PBEsol+DMFT at 600 K with a fixed double counting gives As6Co2Fe4Li5 [Cmm2] (double counting: fixed, bands: pbesol, kelvin: 600) a share of the density of states projected onto magnetic ions at the poorer gap edge in dynamical mean-field theory (0 if there is no gap or a wide band sets it) of 0.00 %.
r2SCAN+DMFT at 600 K with a fixed double counting gives CoFe6Ge [R-3m] a share of the density of states projected onto magnetic ions at the poorer gap edge in dynamical mean-field theory (0 if there is no gap or a wide band sets it) of 0.00 % and a mean long-time local moment on iron in dynamical mean-field theory of 1.73 μB.